First-principles data

DFT (r2SCAN) gives Hg2BeTe3 (mercury beryllium telluride) (space group Imm2, No. 44) a shear modulus of 19 GPa and a Young's modulus of 51 GPa.